First-principles data

At the r2SCAN level, the (110) surface of Er6Ni2Sn (Immm) (no spin) shows a work function of 3.77 eV.
At the LDA level, the (110) V2MoCr surface (Fm-3m) (8.4 Å film) shows a work function of 4.88 eV.
According to r2SCAN, the (121) HfFe4Si2 surface (Pnnm) has a work function of 4.37 eV.
According to r2SCAN, the (11-20) surface of UPd2Al3 (P6/mmm) has a work function of 4.09 eV.
According to r2SCAN, the (02-21) Co2Sn3Te3 surface (R-3) (no spin) has a work function of 4.51 eV.
At the PBEsol level, the (110) MnCo3B2 surface (Fmm2) (5.4 Å film) shows a work function of 4.62 eV.
At the r2SCAN level, the (100) Bi2IrO6 surface (Pc) (top layer a half layer of O, then Bi) shows a work function of 5.09 eV.
At the r2SCAN level, the (110) surface of CaGe (Cmcm) (ending in Ca over Ge) shows a work function of 2.08 eV.
According to r2SCAN, the (170) Ti2AuN surface (Cmcm) has a work function of 3.84 eV.
According to HSE06, the (100) RhPdAs surface (P4/nmm) (7.7 Å film) has a work function of 4.65 eV.
According to SOGGA, the (11-20) Hf2CSb surface (R-3m) (6.8 Å film) has a work function of 3.91 eV.
At the r2SCAN level, the (101) surface of YMn2Si2 (I4/mmm) (ending in Mn over Si) shows a work function of 4.09 eV.
According to r2SCAN, the (10-10) LaRh2 surface (P63/mmc) (4.6 Å film) has a work function of 2.59 eV.
At the r2SCAN level, the (201) Zr2ZnGa2 surface (P4/mbm) shows a work function of 4.31 eV.
According to r2SCAN, the (001) Ca2Ir2InSn3 surface (Cm) (top layer Sn, then CaIr) has a work function of 4.15 eV.
According to r2SCAN, the (110) Ti3Se4 surface (C2/m) (10.0 Å film) has a work function of 4.57 eV.
According to r2SCAN, the (100) surface of BaBiO3 (Pm-3m) (ending in half a plane of BiO2 over BaO) has a work function of 4.76 eV.
At the PBEsol level, the (100) surface of Ti3In (I4/mmm) (8.0 Å film) shows a work function of 4.08 eV.
At the r2SCAN level, the (0001) LiNbO3-type ZnSnO3 surface (top layer a half layer of Sn, then Zn) shows a work function of 6.11 eV.
At the r2SCAN level, the (221) surface of BaCu3Si2 (Cmcm) shows a work function of 3.17 eV.
At the r2SCAN level, the (01-12) Ti5Al2C3 surface (R-3m) (top layer TiC, then Al) shows a work function of 4.44 eV.
According to r2SCAN+rVV10, the (111) surface of La2AlSb4 (P-4m2) (ending in La over Sb) has a work function of 3.72 eV.
At the r2SCAN level, the (110) MnAl2Ge surface (Cmcm) shows a work function of 4.60 eV.
At the r2SCAN level, the (211) surface of Ta3Re2C (P4132) shows a work function of 4.16 eV.